Computed values

Compound & Symmetry & Functional & Maximum static SHG coefficient for parallel polarizations [pm/V] & Powder-averaged static SHG coefficient [pm/V] \\
\hline
PH7ClF3 & No. 1 & r2SCAN, static, by perturbation theory & 4.42 & 2.52 \\